First-principles data

According to r²SCAN+U, Mg2MoO4 (P4122) has a G-modulus of 65.6 GPa, an elastic modulus of 172 GPa, a negative ratio of transverse to axial strain of 0.31, a density ρ of 4.39 g/cm³, a K of 151 GPa and a universal anisotropy index A^U of 0.42.